Simulation summary

compound	symmetry	theory	elastic constant C11 [GPa]	elastic constant C12 [GPa]	elastic constant C13 [GPa]	elastic constant C22 [GPa]	elastic constant C23 [GPa]	elastic constant C33 [GPa]
Cr3CN	Cmcm	DFT (r2SCAN)	372	93.9	104	343	101	308